[r²SCAN] Cd3ZnSeTe3 in R3m, -0.75% biaxial strain in the (10-10) plane: cell volume per atom = 31.6 Å³ per atom